Simulation summary

Within r2SCAN + spin-orbit coupling, MnP2S6 (R3) is found to have a spin magnetisation of 0.19 T.
PdSe2Br6 (P-1) (under an applied pressure of 3 GPa) was studied in rVV10, where its lowest zone-center optical phonon frequency (negative if imaginary) equals 46.29 cm^-1.
Within DFT-PBEsol, Ni2HfTe3 (C2/m) is found to have a lowest zone-center optical phonon frequency (negative if imaginary) of 49.80 cm^-1.
Within r2SCAN+rVV10, P2/c GdTaO4(010)/P63mc CdSe(11-20) is found to have a work per unit area to separate the interface into two free surfaces of 0.630 J/m^2, a minimum interfacial distance of 2.35 angstrom and an interface dipole potential of -0.342 eV.
Within DFT-r2SCAN, AgPt2PdB (P4/mmm) is found to have an electronic density of states at the Fermi level N(EF) of 0.11 per eV per atom.
Within DFT-HSE06, neutral antisite Hf on the Al sublattice in Al2GaHf (I4/mmm) (supercell of 36 atoms) is found to have a density of states within about 0.4 eV of the Fermi energy of 0.262 states/eV per atom.
Cs3CeSc2S6 (C2/m) was studied in r2SCAN+rVV10 shifted to the HSE06 gap, where its refractive index at 589 nm normal to the ab plane equals 2.10, its refractive index na at 589 nm equals 2.18 and its refractive index nb at 589 nm equals 2.19.
AlAg3Ca (P63/mmc) was studied in DFT-r2SCAN, where its imaginary dielectric function ε2 (interband only) at 0.5 eV equals 62, its imaginary dielectric function ε2 (interband only) at 0.75 eV equals 49, its imaginary dielectric function ε2 (interband only) at 1 eV equals 58, its imaginary dielectric function ε2 (interband only) at 1.25 eV equals 35, its imaginary dielectric function ε2 (interband only) at 1.5 eV equals 26 and its imaginary dielectric function ε2 (interband only) at 2 eV equals 12.